When AgPtBa₂N (space group P4/mmm, tetragonal) is calculated with DFT (PBEsol), the lowest Γ-point phonon frequency excluding acoustic modes (imaginary reported as negative) is 33.78 1/cm.

We ran HSE06 hybrid DFT on BiZn₄CsAs₂ (space group P4/mmm, tetragonal) (P = 2 GPa) and found that its lowest Γ-point phonon frequency excluding acoustic modes (imaginary reported as negative) is -37.04 1/cm.

We ran HSE06 hybrid DFT on Cd4Zn2Se2Te3S (space group P1) (+1% biaxial strain in the (100) plane) and found that its lowest Γ-point phonon frequency excluding acoustic modes (imaginary reported as negative) is 37.86 1/cm.

When ZnCd₂MgS₄ (space group Pm, monoclinic) is calculated with r2SCAN meta-GGA, the lowest Γ-point phonon frequency excluding acoustic modes (imaginary reported as negative) is 43.31 1/cm, the mean clamped-ion dielectric constant is 4.931 and the orientationally averaged refractive index in the long-wavelength limit is 2.220.

We ran DFT (PBEsol) on ZrCaSb₂ (space group R3m, rhombohedral) and found that its lowest Γ-point phonon frequency excluding acoustic modes (imaginary reported as negative) is 112.3 1/cm.

We ran DFT (PBEsol) on TiScGeN (space group P-3m1, trigonal) and found that its lowest Γ-point phonon frequency excluding acoustic modes (imaginary reported as negative) is 90.40 1/cm.

We ran r2SCAN meta-GGA on Be₄CsP₃ (space group P4/mmm, tetragonal) (-1% uniaxial strain parallel to [100]) and found that its lowest Γ-point phonon frequency excluding acoustic modes (imaginary reported as negative) is 72.94 1/cm.

When Ga₃InP₄ (space group Pm, monoclinic) (P = 1.5 GPa) is calculated with HSE06 hybrid DFT, the lowest Γ-point phonon frequency excluding acoustic modes (imaginary reported as negative) is 61.92 1/cm.

When Mn₈N (space group Fm-3m, cubic) is calculated with r2SCAN meta-GGA, the lowest Γ-point phonon frequency excluding acoustic modes (imaginary reported as negative) is 104.8 1/cm.

We ran r2SCAN meta-GGA on LuCdNO (space group Pmma, orthorhombic) and found that its lowest Γ-point phonon frequency excluding acoustic modes (imaginary reported as negative) is 57.99 1/cm.

We ran DFT (PBEsol) on TaNb2WP4 (space group Pmm2) and found that its lowest Γ-point phonon frequency excluding acoustic modes (imaginary reported as negative) is 81.26 1/cm, its electron-phonon interaction constant lambda is 0.317 and its mean free path of electrons at 300 K is 6.144 nm.

When CaBaF₄ (space group I4₁/amd, tetragonal) is calculated with HSE06 hybrid DFT, the lowest Γ-point phonon frequency excluding acoustic modes (imaginary reported as negative) is 20.81 1/cm.

When Al₂STe₂ (space group Imm2, orthorhombic) is calculated with PET-OMAD-S (machine-learned potential), the lowest Γ-point phonon frequency excluding acoustic modes (imaginary reported as negative) is 72.73 1/cm, the average lattice thermal conductivity at 300 K is 4.640 W/mK and the directionally averaged lattice thermal conductivity at 300 K without isotope scattering is 4.749 W/mK.

We ran DFT (PBEsol) on β1-AlCu₃ and found that its lowest Γ-point phonon frequency excluding acoustic modes (imaginary reported as negative) is 161.7 1/cm.

When LaNa₂RbI₆ (space group R3, rhombohedral) is calculated with DFT (PBEsol), the lowest Γ-point phonon frequency excluding acoustic modes (imaginary reported as negative) is 25.56 1/cm, the mean clamped-ion dielectric constant is 3.530, the orientationally averaged refractive index in the long-wavelength limit is 1.879 and the signed birefringence (nε − nω) is 0.006.

We ran DFT (PBEsol) on MoNb₂O₈ (space group P1, triclinic) and found that its lowest Γ-point phonon frequency excluding acoustic modes (imaginary reported as negative) is 57.89 1/cm, its mean clamped-ion dielectric constant is 5.472 and its orientationally averaged refractive index in the long-wavelength limit is 2.339.

When Zr2N2Se (space group P63/mmc) (at 8 GPa) is calculated with r2SCAN meta-GGA, the lowest Γ-point phonon frequency excluding acoustic modes (imaginary reported as negative) is 81.50 1/cm.

When Zn₃Mg₂Se₄Te (space group R3m, rhombohedral) (-2.4% uniaxial strain parallel to [1-100]) is calculated with HSE06 hybrid DFT, the lowest Γ-point phonon frequency excluding acoustic modes (imaginary reported as negative) is 27.72 1/cm.

When NbRu2Zn (space group Fm-3m) (at 10 GPa) is calculated with r2SCAN meta-GGA, the lowest Γ-point phonon frequency excluding acoustic modes (imaginary reported as negative) is 196.8 1/cm.

We ran r2SCAN meta-GGA on Ge₃Se₄O₂ (space group P1, triclinic) (under biaxial strain of +2.4% in the (010) plane) and found that its lowest Γ-point phonon frequency excluding acoustic modes (imaginary reported as negative) is 47.62 1/cm, its mean clamped-ion dielectric constant is 6.280 and its orientationally averaged refractive index in the long-wavelength limit is 2.506.

When ScCsO₂ (space group R-3m, rhombohedral) is calculated with r2SCAN meta-GGA, the lowest Γ-point phonon frequency excluding acoustic modes (imaginary reported as negative) is 70.34 1/cm, the average lattice thermal conductivity at 300 K is 6.176 W/mK, the phonon thermal conductivity κph in the plane normal to c at 300 K is 6.976 W/mK, the κph ∥ c at 300 K is 4.578 W/mK and the directionally averaged lattice thermal conductivity at 300 K without isotope scattering is 6.177 W/mK.

When PbAg₂S₃ (space group Cmc2₁, orthorhombic) (using the Ag₂GeS₃ cell parameters) is calculated with SevenNet-0 (machine-learned potential) (remark: doubtful: this method may have relaxed the cell to another structure than the given one), the lowest Γ-point phonon frequency excluding acoustic modes (imaginary reported as negative) is 16.23 1/cm.

When ZnHg₂MgTe₄ (space group R3m, rhombohedral) is calculated with DFT (PBEsol), the lowest Γ-point phonon frequency excluding acoustic modes (imaginary reported as negative) is 18.15 1/cm.

We ran HISS on Al₂LaSi₂ (space group P-3m1, trigonal) (under biaxial strain of +2% in the (0001) plane) and found that its lowest Γ-point phonon frequency excluding acoustic modes (imaginary reported as negative) is 137.4 1/cm.

When Rb3CdH5 (space group I4/mcm) (+2.4% biaxial strain in the (001) plane, other dimensions held) is calculated with DFT (PBEsol), the lowest Γ-point phonon frequency excluding acoustic modes (imaginary reported as negative) is 26.98 1/cm, the mean clamped-ion dielectric constant is 3.169, the orientationally averaged refractive index in the long-wavelength limit is 1.780 and the signed birefringence (nε − nω) is 0.026.

When CdLiNaO₂ (space group C2/m, monoclinic) (under biaxial strain of +1.5% in the (001) plane) is calculated with DFT (PBEsol), the lowest Γ-point phonon frequency excluding acoustic modes (imaginary reported as negative) is 47.68 1/cm.

We ran PET-OMat-S (machine-learned potential) on InCaCsBr₂Cl₄ (space group C2, monoclinic) and found that its lowest Γ-point phonon frequency excluding acoustic modes (imaginary reported as negative) is 28.56 1/cm.

We ran PET-MAD-S 1.6 (machine-learned potential) on PbSn₂Si (space group C2, monoclinic) and found that its lowest Γ-point phonon frequency excluding acoustic modes (imaginary reported as negative) is 34.85 1/cm.

When AlHg₂ (space group Cmmm, orthorhombic) is calculated with DFT (PBEsol), the lowest Γ-point phonon frequency excluding acoustic modes (imaginary reported as negative) is -51.78 1/cm.

We ran r2SCAN meta-GGA on CoIrSrB₂ (space group I-4m2, tetragonal) and found that its lowest Γ-point phonon frequency excluding acoustic modes (imaginary reported as negative) is 103.3 1/cm.

We ran r2SCAN meta-GGA on SrMg2H6 (space group P4/mmm) (at 12 GPa) and found that its lowest Γ-point phonon frequency excluding acoustic modes (imaginary reported as negative) is -206.0 1/cm, its mean clamped-ion dielectric constant is 3.538, its orientationally averaged refractive index in the long-wavelength limit is 1.881 and its signed birefringence (nε − nω) is -0.106.

When CuRh₂Hf₃ (space group P4/mmm, tetragonal) (using the Hf₃Co₂Cu cell parameters) is calculated with DFT (PBEsol), the lowest Γ-point phonon frequency excluding acoustic modes (imaginary reported as negative) is 73.52 1/cm.